We ran r²SCAN on Zn₃Pt₂Ni₂ [C2/m] and found that its E_f is -0.3 eV per atom. We ran r²SCAN on Sn₂Ta₂Ti₇C₆As₂ [R3̄m] and found that its net spin moment is 0.0 μB per atom. We ran HSE06 with spin–orbit coupling on p-type carriers in BaAs₂O₆ [P3̄1m] and found that its Seebeck coefficient at 600 K and a carrier concentration of 1e+18 cm⁻³ is 840 uV/K, its Seebeck coefficient at 600 K and a carrier concentration of 1e+19 cm⁻³ is 641 uV/K, its Seebeck coefficient at 600 K and a carrier concentration of 1e+20 cm⁻³ is 443 uV/K and its Seebeck coefficient at 600 K and a carrier concentration of 1e+21 cm⁻³ is 245 uV/K. When Pa₆MnCl₁₅ [Fmm2] is calculated with r²SCAN+U+rVV10, the E_f is -1.8 eV per atom. We ran HSE on AlBPN [R3m] and found that its calculated energy gap is 1.6 eV. When Ti4CN3 [C2/m] is calculated with r²SCAN, the net spin moment is 0.0 μB per atom. When C₅H₁₆CdCl₂O₉P₂ [P1̄] is calculated with HSE, the calculated smallest direct band-gap energy E_g,dir is 6.24 eV and the calculated energy gap including spin-orbit interaction is 6.17 eV. When Rh₂YGe [P6₃/mmc] is calculated with r²SCAN, the number of electrons in occupied 4p states per Ge atom is 2.8 and the Ge 4p-band center vs. E_F (occupied states) is -3.96 eV. We ran HSE on Ta₄ZrBa₃O₁₅ [P4/mbm] and found that its calculated energy gap is 3.8 eV. When Ni(001) on HfGeO4(112) (scheelite structure) is calculated with r²SCAN+rVV10 with HSE06 band edges, the Schottky barrier Φ_n is 2.83 eV. When K2HfI6 [R-3] is calculated with HSE06+D3, the calculated smallest valence-to-conduction band gap at the same k-point is 3.276 eV. We ran r²SCAN+rVV10 on monoclinic MoGd₂O₆ and found that its bulk modulus B_0 is 125 GPa.